Simulation summary

Q: What does r2SCAN meta-GGA give for Ti3P [P42/n]?
A: The compression modulus is 150 GPa.

As measured, HgTe (zincblende, F-43m) has a bulk modulus of 43 GPa.
Task: estimate the Stillinger-Weber (force field) result for HgTe (mercury(II) telluride) [#181].
Answer: compression modulus 53 GPa

Task: estimate the r2SCAN meta-GGA result for SnSi3 [P-6m2].
Answer: compression modulus 76 GPa

Q: What does r2SCAN meta-GGA give for Co₄CeB₄ [#137]?
A: The compression modulus is 231 GPa.

Task: estimate the HSE06 hybrid DFT result for ZnCuNiMg [#216].
Answer: compression modulus 102 GPa

Task: estimate the r2SCAN meta-GGA result for Fe₆GeSi [#123].
Answer: compression modulus 153 GPa

Q: What does r2SCAN+U give for WZrO₄ [#13]?
A: The compression modulus is 218 GPa.

Q: What does r2SCAN meta-GGA give for PdIr₃Y₂Ge₄ [#115]?
A: The compression modulus is 161 GPa.

Task: estimate the r2SCAN meta-GGA result for Rh₅Nb₄Mg [#123].
Answer: compression modulus 200 GPa

Q: What does r2SCAN meta-GGA give for MnNi5Zn2 [I4/mmm]?
A: The compression modulus is 174 GPa.

Q: What does r2SCAN meta-GGA give for Sn₄NiLu [#65]?
A: The compression modulus is 74 GPa.

Task: estimate the r2SCAN meta-GGA result for SnZnCaAs₂ [#36].
Answer: compression modulus 46 GPa